First-principles data

## MoTe2 (P21/m), at 2 GPa
PBEsol+DMFT results
Sommerfeld coefficient γ: 3.228 mJ/(mol K²)

## (110)-oriented cubic VRuIrGa surface (F-43m), film 6.4 angstroms in thickness
PBEsol+DMFT results
Sommerfeld coefficient γ: 4.252 mJ/(mol K²)

## rhombohedral Co<sub>4</sub>Fe (R-3m)
PBEsol+DMFT results
Sommerfeld coefficient γ: 55.65 mJ/(mol K²)

## hexagonal RuPd<sub>5</sub> (P-62m)
PBEsol+DMFT results
Sommerfeld coefficient γ: 45.018 mJ/(mol K²)

## Heusler TiCo<sub>2</sub>Si
PBEsol+DMFT results
Sommerfeld coefficient γ: 21.788 mJ/(mol K²)

## TaNbV10 (C2/m)
PBEsol+DMFT results
Sommerfeld coefficient γ: 64.38 mJ/(mol K²)

## hexagonal ScNiAl (P-62m)
PBEsol+DMFT results
Sommerfeld coefficient γ: 5.763 mJ/(mol K²)

## RuPtCuAl3 (Amm2)
PBEsol+DMFT results
Sommerfeld coefficient γ: 8.184 mJ/(mol K²)

## Hf2CrZn (P4/mmm), on the lattice of Ti2CrZn
PBEsol+DMFT results
Sommerfeld coefficient γ: 10.080 mJ/(mol K²)

## CsCl-type iron monoaluminide (FeAl), +1.6% biaxial strain in (111), no Poisson relaxation
PBEsol+DMFT results
Sommerfeld coefficient γ: 11.942 mJ/(mol K²)

## Ti2W2CN (I-4m2)
PBEsol+DMFT results
Sommerfeld coefficient γ: 12.510 mJ/(mol K²)

## tetragonal ZrCoGe (P4/nmm)
PBEsol+DMFT results
Sommerfeld coefficient γ: 8.658 mJ/(mol K²)

## orthorhombic CaLuRh<sub>2</sub> (Cmmm)
PBEsol+DMFT results
remark: doubtful: the k-mesh, or the interpolation on it, may be too coarse
Sommerfeld coefficient γ: 2.688 mJ/(mol K²)

## rhombohedral titanium(I) fluoride (TiF) (R-3m), -1% (0001) biaxial strain
PBEsol+DMFT results
Sommerfeld coefficient γ: 2.084 mJ/(mol K²)

## WCo2 (Fd-3m), on the lattice of TaCo2
PBEsol+DMFT results
Sommerfeld coefficient γ: 18.687 mJ/(mol K²)

## tetragonal FeSi<sub>5</sub> (I4/mcm)
PBEsol+DMFT results
Sommerfeld coefficient γ: 4.428 mJ/(mol K²)